At the r²SCAN level, MnRh2Ir [I4/mmm] shows a field gradient's asymmetry (Mn) of 0.00, a field gradient Vzz (Rh) of 1.85 ×10²¹ V/m² and a field gradient's asymmetry (Rh) of 0.00.
According to r²SCAN, Y2Ir5GeB2 [P4/mbm] has a field gradient's asymmetry (B) of 0.40.
At the r²SCAN level, rhombohedral YScTeS [R3m, No. 160] shows a field gradient's asymmetry (Te) of 0.00, a field gradient Vzz (S) of -1.72 ×10²¹ V/m², a field gradient's asymmetry (S) of 0.00, a quadrupole coupling size (S) of 2.89 MHz and a highest NQR line (S) of 1.44 MHz.
At the r²SCAN level, HfAuIn2 [P4/mmm] shows a field gradient's asymmetry (Hf) of 0.00, a field gradient Vzz (In) of 15.8 ×10²¹ V/m² and a field gradient's asymmetry (In) of 0.00.
At the r²SCAN level, cubic Ca<sub>12</sub>MgCu<sub>6</sub> [Im-3, No. 204] shows a field gradient's asymmetry (Cu) of 0.22, a quadrupole coupling size (Cu) of 17.6 MHz and a highest NQR line (Cu) of 8.89 MHz.
At the r²SCAN level, tetragonal Sr<sub>5</sub>Zn [P4/mmm, No. 123] shows a field gradient's asymmetry (Zn) of 0.00.
According to r²SCAN, cubic CoCr<sub>2</sub>Se<sub>4</sub> [Fd-3m, No. 227] has a field gradient's asymmetry (Se) of 0.00.
According to r²SCAN, cubic La<sub>12</sub>SnSi<sub>6</sub> [Im-3, No. 204] has a field gradient's asymmetry (Si) of 0.07.
According to r²SCAN, HfAuZn2 [Cmcm] has a field gradient's asymmetry (Hf) of 0.98, a field gradient Vzz (Zn) of 1.53 ×10²¹ V/m² and a field gradient's asymmetry (Zn) of 0.18.
According to r²SCAN, Mg6AuBi2 [P-62m] has a field gradient's asymmetry (Bi) of 0.00.
According to r²SCAN, tetragonal Zr<sub>2</sub>VZn [P4/mmm, No. 123] has a field gradient's asymmetry (Zn) of 0.00, a quadrupole coupling size (Zn) of 1.71 MHz and a highest NQR line (Zn) of 0.514 MHz.
At the r²SCAN level, ZnSc2Se4 [Fd-3m] shows a field gradient's asymmetry (Se) of 0.00.